Calculated properties

| Crystal | Space group | Theory | Result |
|---|---|---|---|
| Ga3GdO6 | R3, rhombohedral | MACE-MPA-0 (machine-learned potential) | unit cell volume (hexagonal axes) 333.9 Å³; number of atoms in the cell 30 |
| InBaGe | P3m1, trigonal | r2SCAN | unit cell volume 95.34 Å³; number of atoms in the cell 3; volume per atom 31.78 Å³ |